Calculated properties

Within r2SCAN, Fe2AlGaGe2 (P4mm) is found to have a unit cell volume of 84.70 Å³, a number of atoms in the cell of 6 and a volume per atom of 14.12 Å³.
SnSi6C7 (R3m) was studied in PBEsol, where its unit cell volume (hexagonal axes, Z = 3) equals 466.2 Å³ and its volume per atom equals 11.10 Å³.
Within r2SCAN, Al3As5In3Sb (Cm, No. 8) is found to have a unit cell volume of 651.4 Å³ and a number of formula units Z of 2.
Within r2SCAN+rVV10, zircon-type lutetium orthovanadate is found to have a unit cell volume (Z = 4) of 303.1 Å³ and a volume per atom of 12.63 Å³.
Within MACE-MPA-0 (machine-learned potential), SSb3Sc4 (Cmmm, No. 65) is found to have a volume of the conventional unit cell of 379.8 Å³, a number of formula units Z of 2 and a volume per atom of 23.74 Å³.
Within r2SCAN+rVV10, Bi3PaSe8Tl3 (R-3m, No. 166) is found to have a unit cell volume (hexagonal axes) of 1404 Å³ and a number of formula units Z of 3.
ordered VW2.5Mo0.5 (Pbam, No. 55) was studied in r2SCAN, where its volume of the unit cell equals 243.2 Å³ and its number of atoms in the cell equals 16.
diyttrium carbide (R-3m, No. 166) was studied in PET-MAD-S 1.6 (machine-learned potential), where its volume of the conventional unit cell (hexagonal axes, Z = 3) equals 211.8 Å³.
monoclinic double perovskite InNbO6Sr2 was studied in r2SCAN+D4, where its unit-cell volume (Z = 2) equals 267.0 Å³ and its volume per atom equals 13.35 Å³.
Within PBEsol, Al4Fe3Mn (P4/mmm, No. 123) is found to have a volume of the conventional unit cell (8 atoms) of 94.16 Å³.
geikielite (magnesium titanate) was studied in r2SCAN, where its conventional cell volume (hexagonal axes, Z = 6) equals 306.0 Å³.
SnTeZr (P4/nmm, No. 129) was studied in rev-vdW-DF2, where its conventional cell volume (6 atoms) equals 150.1 Å³ and its volume per atom equals 25.01 Å³.
LaPdCu2 (Cmcm) was studied in r2SCAN+rVV10, where its volume of the unit cell equals 290.2 Å³ and its number of atoms in the cell equals 16.
Within vdW-DF3-opt2, NbNi2Si3 (P-4m2, No. 115) is found to have a unit cell volume of 86.07 Å³, a number of atoms in the cell of 6 and a volume per atom of 14.34 Å³.
BaNiO6SrW (F-43m, No. 216) was studied in r2SCAN, where its volume of the conventional unit cell equals 510.0 Å³ and its number of atoms in the cell equals 40.
SnGe (Pmma) was studied in PET-OMAD-S (machine-learned potential), where its volume of the conventional unit cell equals 114.2 Å³ and its number of atoms in the cell equals 4.
Within r2SCAN, Ba3Al2Ge3 (Pnma) is found to have a volume of the conventional unit cell of 945.3 Å³ and a number of atoms in the cell of 32.
A15 InNb3 was studied in PET-OMAD-S (machine-learned potential), where its unit cell volume (8 atoms) equals 145.8 Å³.
Within r2SCAN+rVV10, SiP (P63/mmc) is found to have a volume of the unit cell of 165.0 Å³ and a number of atoms in the cell of 8.
CsO4TaTl2 (Imm2, No. 44) was studied in r2SCAN, where its conventional cell volume (Z = 2) equals 381.4 Å³ and its volume per atom equals 23.84 Å³.
ZrC53 (F-43m) was studied in HSE06, where its volume of the conventional unit cell (216 atoms) equals 1272 Å³.
Within PET-OMat-S (machine-learned potential), LiInGeSe4 (I-4) is found to have a conventional cell volume of 378.4 Å³ and a number of atoms in the cell of 14.
Within MACE-MPA-0 (machine-learned potential), Mo5Nb2Ti (I4/mmm, No. 139) is found to have a unit cell volume (16 atoms) of 262.1 Å³.
Within PBEsol, GaNV2Zr (Cmcm, No. 63) is found to have a unit cell volume of 263.5 Å³ and a number of atoms in the cell of 20.